Formula; Space group; Functional; Remark; Result
CsCl-type ZrZn; -; r2SCAN; -; net moment 0.00 μB/formula unit
RuSb2O6; P42/mnm; r2SCAN; the magnetic order is undecided; magnetic moment 0.20 μB/formula unit